Al2AsInSb2 (space group P3m1) by AM05 => unit-cell volume 174.0 Å³, number of formula units Z 1
SSiZr (space group P4/nmm) by rev-vdW-DF2 => conventional cell volume 101.8 Å³, number of formula units Z 2
WP (space group P-6m2) by DFT (PBEsol) => volume of the conventional unit cell (2 atoms) 28.55 Å³
BaGeSe2 (space group Cc) by r²SCAN+rVV10 => volume of the unit cell 472.0 Å³, number of formula units Z 4